With r²SCAN+rVV10, we obtain for monoclinic PuK<sub>2</sub>SbTe<sub>4</sub> [P2/m] a total spin moment of 5.00 μB per formula unit.

With DFT-r2SCAN, we obtain for ScZrCoSi2 [C2/m] (remark: the magnetic order is undecided) a total spin moment of 0.51 μB per formula unit.

Calculations on orthorhombic TaZrSi [Pnma] with DFT-r2SCAN yield a total spin moment of 0.00 μB per formula unit.

With PBEsol+SOC, we obtain for rhombohedral InRh<sub>2</sub>Fe [R-3m] (remark: not the ground state) a total spin moment of 0.00 μB per formula unit.

With r²SCAN+rVV10, we obtain for cubic SnRhTa [F-43m] a total spin moment of 0.00 μB per formula unit.

Calculations on cubic Bi<sub>4</sub>PtPd<sub>3</sub>Gd<sub>4</sub> [P-43m] with DFT-PBEsol (remark: another spin order may be lower) yield a total spin moment of 27.99 μB per formula unit.

With HISS, we obtain for MnCl2 [Cmc21] a total spin moment of 0.00 μB per formula unit.

With r²SCAN+rVV10, we obtain for rhombohedral Mo<sub>3</sub>InYO<sub>8</sub> [R-3m] a total spin moment of 0.00 μB per formula unit.

With DFT-r2SCAN, we obtain for trigonal ZnLiNaS<sub>2</sub> [P3m1] a total spin moment of 0.00 μB per formula unit.

With r²SCAN+U, we obtain for Fe3TiO6 [P1] (remark: the magnetic order is undecided) a total spin moment of 0.00 μB per formula unit.

With DFT-r2SCAN, we obtain for half-Heusler AuLiSb a total spin moment of 0.00 μB per formula unit.

With DFT-r2SCAN, we obtain for hexagonal Co<sub>2</sub>GeB [P-6m2] a total spin moment of 0.00 μB per formula unit.

Calculations on Pd2NiAu [R-3m] with r²SCAN+rVV10 yield a total spin moment of 1.56 μB per formula unit.

With r²SCAN+U, we obtain for monoclinic FeCuRbF<sub>7</sub> [P2<sub>1</sub>/c] a total spin moment of 0.00 μB per formula unit.

Calculations on Ca5Pt2 [C2/c] with DFT-r2SCAN yield a total spin moment of 0.00 μB per formula unit.

With DFT-r2SCAN, we obtain for rhombohedral Y<sub>2</sub>Li<sub>3</sub>AsP<sub>2</sub> [R3m] a total spin moment of 0.00 μB per formula unit.